With r²SCAN, we obtain for monoclinic SrLaMgTaO6 [P21] a volume of the conventional unit cell of 254.0 Å³ and a number of formula units Z of 2.

Calculations on hexagonal Pd5Cu [P-62m] with PBEsol yield a volume of the conventional unit cell (Z = 1) of 84.92 Å³.

Calculations on CsMnI3 [P63/mmc] with PBE yield a volume of the conventional unit cell of 423.0 Å³, a number of formula units Z of 2 and a volume per atom of 42.30 Å³.

With r²SCAN, we obtain for CaCu5 [R32] a volume of the conventional unit cell (hexagonal axes, Z = 3) of 254.2 Å³.